Sc$_2$KF$_7$ in Cmmm, No. 65, F self-interstitial | r2SCAN with HSE06 band edges | zero-phonon energy for electron capture at a centre of charge 0 6.20 eV | Franck-Condon shift d$_{FC}$ for capture of an electron by a center of charge 0 2.69 eV | peak emission energy E$_{em}$ for electron capture at charge 0 (if radiative) 3.50 eV | PL FWHM (300 K, electron capture, initial charge 0) 1.03 eV